With r²SCAN+rVV10, we obtain for Ca3SbP in Pmmn, orthorhombic (evaluated at temperature T = 300 K) a lattice thermal conductivity κ_L of 1.4 W m⁻¹ K⁻¹, an isotopically pure κ_ph of 1.4 W m⁻¹ K⁻¹, a lattice thermal conductivity including grain-boundary scattering (100 nm grains) of 1.2 W m⁻¹ K⁻¹, a thermal diffusivity α (lattice only) of 1.0 mm²/s, a ρc_v of 1.37 MJ/(m³ K) and a heat-capacity-weighted anharmonic phonon linewidth as a percentage of frequency of 5.5.
With r²SCAN, we obtain for Zn5NiO6 in C2/m (+1.5% shear strain between [100] and [010]) (remark: without LO-TO splitting) a highest phonon wavenumber at q = 0 (without LO–TO splitting) of 529 1/cm.
Calculations on PbNp2O8 in C2/m with r²SCAN shifted to the HSE06 gap + spin-orbit coupling yield a long-wavelength limit of the optical refractive index n_∞ of 2.47, a high-frequency relative permittivity of 6.10, a refractive index n (λ = 589 nm) of 3.01, an optical anisotropy Δn in the long-wavelength limit of 0.488, a Δn at 589 nm of 1.198 and an energy at which direct absorption first reaches 1 per micrometre of 2.00 eV.
With vdW-DF-C09, we obtain for Sr6TeS4Se in C2/m, monoclinic a computed energy band gap of 2.2 eV.
Calculations on FrPbAs in R3m, rhombohedral with r²SCAN+rVV10 yield an avg. Bader vol. (Fr) of 43.2 Å3, an avg. Bader vol. (Pb) of 37.2 Å3 and an avg. Bader vol. (As) of 33.9 Å3.
With r²SCAN+rVV10, we obtain for C14H8N6Ni2 in C2/c, monoclinic a shear modulus of elasticity of 11.0 GPa, an E-modulus of 28.9 GPa, a ν of 0.31, a ρ of 2.00 g/cc, a bulk modulus (K) of 22.9 GPa and a universal anisotropy of 3.8.
Calculations on ThBi2 in P4/nmm, tetragonal with r²SCAN+rVV10 yield a λ_dip (reflectance) of 720 nm and a reflectance at the dip minimum of 40 %.
Calculations on In on Hf's site next to Nb on Hf's site in monoclinic HfO2 in P21/c with HSE (remark: the host may rearrange around In_Hf(+1)) yield a binding energy of the complex (Fermi level at the host's own trapped hole's level, positive if bound) of -0.11 eV.
With r²SCAN, we obtain for YAm3N4 in Cmmm, orthorhombic a computed band gap with SOC of 0.00 eV.
Calculations on TiSe2 in P63mc, hexagonal with HSE06+D3(BJ) yield a DOS near E_F (about ±0.2 eV) of 0.193 states/eV per atom.
Calculations on NaBa2Ni3O6 in C2/m, monoclinic with r²SCAN+U yield an elastic constant C44 of 39.1 GPa, an elastic constant C55 of 32.4 GPa, an elastic constant C66 of 32.7 GPa, an elastic constant C15 of -2.7 GPa, an elastic constant C25 of -2.9 GPa and an elastic constant C35 of 1.8 GPa.
With r²SCAN+rVV10, we obtain for PuSnBr5 in P21/m, monoclinic a distance to the convex hull of 48 meV/atom, a cohesive energy of 3.50 eV per atom, a ρ of 5.65 g/cc and an energy of formation including the spin-orbit interaction of -1.394 eV per atom.
With r²SCAN, we obtain for Ti2W5 in R-3m, rhombohedral a L* value of 80, a CIE 1976 a* coordinate of 0.00, a CIELAB b* of 4 and a chroma in the CIE L*a*b* colour space of 4.
Calculations on ZrTiSi2O8 in Immm with GGA-PBEsol yield a volume of 10 Å3/atom.
With r²SCAN, we obtain for C49 ZrSi2 (evaluated at temperature T = 300 K) a percentage ratio of third-order to harmonic forces under classical thermal sampling of 14, a percentage share of four-phonon interactions in the scattering of heat-conducting phonons of 7 and a percentage of κ_lat carried by phonon coherences of 1.
With r²SCAN+rVV10, we obtain for a film of bct In(110) on hexagonal MnSb(10-11), coincidence cell 3 an interfacial work of separation of 1.40 J/m2, a smallest cross-interface atomic separation of 2.78 Å and a ΔΦ (In relative to MnSb) of 0.652 eV.